Computed values

* CaYPtCu (Amm2): r²SCAN main component V_zz of the EFG tensor at Ca -1.11 ×10²¹ V/m², calcium electric field gradient (EFG) asymmetry parameter 0.05, Ca quadrupolar coupling magnitude 1.09 MHz, highest Ca NQR frequency 0.234 MHz, main component V_zz of the EFG tensor at Y 5.68 ×10²¹ V/m², yttrium electric field gradient (EFG) asymmetry parameter 0.87
* LaAsOSe2 (P4/nmm): r²SCAN+rVV10 mean net atomic charge of La from Bader analysis 2.03 e, mean net atomic charge of As from Bader analysis 0.63 e, mean net atomic charge of O from Bader analysis -1.33 e, mean net atomic charge of Se from Bader analysis -0.66 e
* HgCd₃Cl₈ (R3̄m), point defect Clᵢ: HSE (0/+) donor level above the valence band 1.89 eV, (0/+) donor level below the conduction band 1.89 eV, (-/0) acceptor level above the valence band 2.03 eV, (-/0) acceptor level below the conduction band 1.75 eV
* Ca₃Pd₄Ga₄ (I4̄3m): r²SCAN real part of the dielectric constant at a wavelength of 633 nm -11, imaginary permittivity ε″ at 633 nm 7.9
* Co₂Ir (Cmcm): r²SCAN elastic stiffness constant C44 68.4 GPa, elastic stiffness constant C55 117 GPa, elastic stiffness constant C66 100 GPa
* LiThPdIn (F4̄3m): r²SCAN non-SOC r2SCAN band gap 0.36 eV
* Mn3CuAl4 (Pmmm), +2.4% biaxial strain in the (001) plane, other dimensions held: MS-B86bl density of states within about 0.2 eV of the Fermi energy 0.583 states/eV per atom, degree of spin polarisation around E_F -47.22 %, largest local magnetic moment (spin contribution) 2.792 μ_B
* Mg₆AgIn₅ (Cmmm): r²SCAN mean atoms-in-molecules (AIM) basin volume for Mg 7.9 Å³, mean atoms-in-molecules (AIM) basin volume for Ag 31.9 Å³, mean atoms-in-molecules (AIM) basin volume for In 36.7 Å³